[r2SCAN+rVV10] AgLaSr2Te4 (space group P2/m, monoclinic): elastic shear modulus = 19.1 GPa, modulus of elasticity = 49.7 GPa, Poisson's coefficient ν = 0.30, ρ_calc = 5.64 g/cm3, bulk modulus under hydrostatic loading = 42.2 GPa, universal anisotropy index A^U = 0.66
[r2SCAN+rVV10] CaSrZn3 (space group Cmcm, orthorhombic): elastic shear modulus = 15 GPa, modulus of elasticity = 38 GPa
[DFT-r2SCAN] AlAuO4Si (space group R3c, rhombohedral): elastic shear modulus = 25 GPa, modulus of elasticity = 67 GPa
[DFT-r2SCAN] O4PtSn (space group Cmmm, orthorhombic): elastic shear modulus = 75 GPa, modulus of elasticity = 202 GPa
[r2SCAN+U] As2Ni3O8 (space group P21/c, monoclinic): elastic shear modulus = 57 GPa, modulus of elasticity = 144 GPa
[DFT-r2SCAN] ZrNiAu (space group I4mm): elastic shear modulus = 56.3 GPa, modulus of elasticity = 151 GPa, Poisson's coefficient ν = 0.34, ρ_calc = 11.6 g/cm3, bulk modulus under hydrostatic loading = 162 GPa, universal anisotropy index A^U = 0.76
[DFT-r2SCAN] GaNiSi5Y2 (space group Amm2, orthorhombic): elastic shear modulus = 59 GPa, modulus of elasticity = 146 GPa
[DFT-r2SCAN] As3GePd4 (space group Pm, monoclinic): elastic shear modulus = 30 GPa, modulus of elasticity = 84 GPa
[DFT-r2SCAN] BaGaAsO (space group P63mc): elastic shear modulus = 31.7 GPa, modulus of elasticity = 80.5 GPa, Poisson's coefficient ν = 0.27, ρ_calc = 5.37 g/cm3, bulk modulus under hydrostatic loading = 58.1 GPa, universal anisotropy index A^U = 0.04
[r2SCAN+U] F2OV (space group P1, triclinic): elastic shear modulus = 46.2 GPa, modulus of elasticity = 92.1 GPa, Poisson's coefficient ν = 0.00, ρ_calc = 3.50 g/cm3, bulk modulus under hydrostatic loading = 24.2 GPa, universal anisotropy index A^U = 2.5; vs observed: F2OV (phase not stated): density 3.396 g/cm³ (293 K, pycnometry)
[DFT-r2SCAN] Ca2CuNSe (space group P4/mmm, tetragonal): elastic shear modulus = 48.1 GPa, modulus of elasticity = 121 GPa, Poisson's coefficient ν = 0.25, ρ_calc = 4.30 g/cm3, bulk modulus under hydrostatic loading = 79.3 GPa, universal anisotropy index A^U = 0.71
[DFT-PBEsol] Ti3Rh2SnO (space group Fd-3m): elastic shear modulus = 78 GPa, modulus of elasticity = 205 GPa
[DFT-r2SCAN] Pd2Ti2Zn3 (space group C2/m, monoclinic): elastic shear modulus = 53.3 GPa, modulus of elasticity = 140 GPa, Poisson's coefficient ν = 0.32, ρ_calc = 7.87 g/cm3, bulk modulus under hydrostatic loading = 125 GPa, universal anisotropy index A^U = 1.0
[DFT-r2SCAN] GdMgPd (space group P-62m): elastic shear modulus = 23 GPa, modulus of elasticity = 62 GPa
[r2SCAN+rVV10] BiCs4NbO3Rb (space group P21/c, monoclinic): elastic shear modulus = 7 GPa, modulus of elasticity = 18 GPa
[DFT-PBEsol] N3OZr4 (space group Pm-3m, cubic): elastic shear modulus = 139 GPa, modulus of elasticity = 355 GPa
[DFT-r2SCAN] BaIrGa3 (space group Imma): elastic shear modulus = 41 GPa, modulus of elasticity = 106 GPa
[r2SCAN+rVV10] hexagonal Al2ClH6LiO6: elastic shear modulus = 26.2 GPa, modulus of elasticity = 67.3 GPa, Poisson's coefficient ν = 0.29, ρ_calc = 2.08 g/cm3, bulk modulus under hydrostatic loading = 48.2 GPa, universal anisotropy index A^U = 4.0
[DFT-r2SCAN] Pt3Au (space group R-3m): elastic shear modulus = 48.8 GPa, modulus of elasticity = 137 GPa, Poisson's coefficient ν = 0.40, ρ_calc = 20.6 g/cm3, bulk modulus under hydrostatic loading = 237 GPa, universal anisotropy index A^U = 1.2
[DFT-r2SCAN] Hf4CN (space group Imma): elastic shear modulus = 47.7 GPa, modulus of elasticity = 130 GPa, Poisson's coefficient ν = 0.37, ρ_calc = 12.9 g/cm3, bulk modulus under hydrostatic loading = 163 GPa, universal anisotropy index A^U = 11
[DFT-r2SCAN] NbNi6Al (space group P4/mmm): elastic shear modulus = 109 GPa, modulus of elasticity = 280 GPa, Poisson's coefficient ν = 0.28, ρ_calc = 8.54 g/cm3, bulk modulus under hydrostatic loading = 216 GPa, universal anisotropy index A^U = 0.57
[r2SCAN+U] MnO6Sr2Zr (space group Fm-3m, cubic): elastic shear modulus = 110 GPa, modulus of elasticity = 274 GPa, Poisson's coefficient ν = 0.24, ρ_calc = 5.58 g/cm3, bulk modulus under hydrostatic loading = 179 GPa, universal anisotropy index A^U = 0.12
[DFT-r2SCAN] H11Pd4Sr3 (space group Fmm2, orthorhombic): elastic shear modulus = 36 GPa, modulus of elasticity = 93 GPa
[r2SCAN+U] CoCs2O4Si (space group Cmc21, orthorhombic): elastic shear modulus = 13.9 GPa, modulus of elasticity = 37.2 GPa, Poisson's coefficient ν = 0.34, ρ_calc = 4.66 g/cm3, bulk modulus under hydrostatic loading = 37.7 GPa, universal anisotropy index A^U = 1.7